- LuIr₂ [Fd3̄m]: DFT-r2SCAN electron occupation of the 5d subshell per lutetium atom 2.2, barycentre of the filled part of the Lu 5d band referenced to the Fermi energy -3.19 eV, electron occupation of the 4f subshell per lutetium atom 14, barycentre of the filled part of the Lu 4f band referenced to the Fermi energy -4.82 eV, electron occupation of the 5d subshell per iridium atom 7.9, barycentre of the filled part of the Ir 5d band referenced to the Fermi energy -3.21 eV
- Ba₂Pd₆GaAs [R3̄m]: DFT-r2SCAN absolute value of the nuclear quadrupole coupling constant of gallium 65.4 MHz, highest Ga NQR frequency 32.7 MHz, EFG tensor eigenvalue V_zz for As 3.06 ×10²¹ V/m², η_Q(As) 0.00, absolute value of the nuclear quadrupole coupling constant of arsenic 23.0 MHz, highest As NQR frequency 11.5 MHz
- Nd₂BiO₂ [I4/mmm], single Bi ↔ Nd site swap, charge: 0: DFT-r2SCAN (remark: ends as another defect, in which an exchanged atom lies far from the site that it was given) antisite pair formation energy (nearby sites) 6.23 eV
- Ti₃TaIr₁₂ [P4/mmm]: DFT-r2SCAN calculated E_gap with SO coupling 0.00 eV
- YCuW₂O₈ [P1̄], electrons in the conduction band: r2SCAN + spin-orbit coupling (remark: The undoped crystal's own electrons and holes change the coefficient by 10 μV/K or more up to 10¹⁸ per cm³ at 900 K, and the second set's often at heavier doping and lower temperature too. Those values hang on the gap, and on giving electrons and holes the same relaxation time. r2SCAN usually makes a gap too narrow. HSE06 gives these bands a gap of 2.35 eV) (PF/τ)_max (300 K) 9.8 ×10¹⁰ W/(m K² s), (PF/τ)_max (600 K) 20 ×10¹⁰ W/(m K² s), (PF/τ)_max (900 K) 23 ×10¹⁰ W/(m K² s)
- BaSrMgBi₂ [Cmc2₁]: HSE06 + spin-orbit coupling ratio of a-axis electrical conductivity to relaxation time at room temperature without doping 0.0025 ×10¹⁸ per Ω m s, ratio of a-axis electrical conductivity to relaxation time at 600 K without doping 0.17 ×10¹⁸ per Ω m s, ratio of a-axis electrical conductivity to relaxation time at 900 K without doping 0.96 ×10¹⁸ per Ω m s, relaxation-time-normalized electrical conductivity of the undoped crystal parallel to the b axis at 600 K 0.065 ×10¹⁸ per Ω m s, relaxation-time-normalized electrical conductivity of the undoped crystal parallel to the b axis at 900 K 0.33 ×10¹⁸ per Ω m s
- Sr₂SnN₂ [Cmce], temp. 600 K: DFT-r2SCAN cubic-to-harmonic force ratio in percent at classical thermal displacements 27, % of heat-carrying phonon scattering from 4ph processes 13, coherences' conductivity κ_C as a percentage of total lattice thermal conductivity 15
- Zr₂TiCu [P4/mmm], under biaxial strain of +2% in the (100) plane: AM05 calculated bandgap energy 0.0 eV
- RuFeP₄ [P2/m], neutral iron vacancy, 24-atom supercell, referenced to the pure elements: DFT-HSE06 (remark: doubtful: it includes the strain energy of another functional's geometry) E_f 3.9 eV
- monoclinic Cr₅Te₈ [C2/m]: DFT-HSE06 calculated bandgap energy 0.0 eV
- Sr2MgRhO5 [Cmc21]: DFT-r2SCAN electron density-of-states effective mass 3.6 m_e, effective conduction band density of states (300 K) 1.7e+20 cm⁻³, spacing of the two lowest conduction bands in the spin channel of the CBM 0.00 eV, energy of the opposite-spin conduction band minimum above the CBM 1.20 eV, m_h 4.7 m_e, DOS effective mass m*_DOS (holes) 6.6 m_e
- CoZr₆N₄ [Cmcm]: DFT-r2SCAN highest spin moment in any atom-centred sphere 0.84 μB
- Hf₄BiAsP₂ [P6̄m2]: DFT-r2SCAN plasma energy ħω_p 2.5 eV, Fermi velocity v_F (rms) 0.46 ×10⁶ m/s, logarithmic moment ω_ln of the Eliashberg function 14 meV, Allen–Dynes root-mean-square phonon frequency ω_2 20 meV, electron-phonon coupling constant λ times mean square phonon energy 73 meV², phonon energy ħω where cumulative λ(ω) reaches λ/2 14 meV
- Sc₈FeAl₂ [C2/m]: DFT-r2SCAN Sc 3d partial density of states at the Fermi level per eV per Sc atom 0.75, Fe 3d partial density of states at the Fermi level per eV per Fe atom 0.36, Al 3p partial density of states at the Fermi level per eV per Al atom 0.25
- SrPbBr₄ [P4/mmm]: MS1 average volume per atom 34 Å3/atom
- γ-BaAlF₅, valence-band holes: r2SCAN + spin-orbit coupling (remark: The holes are so heavy that they may hop rather than move in bands, which the calculation assumes) (PF/τ)_max (300 K) 6.6 ×10¹⁰ W/(m K² s), (PF/τ)_max (600 K) 9.1 ×10¹⁰ W/(m K² s), (PF/τ)_max (900 K) 11 ×10¹⁰ W/(m K² s)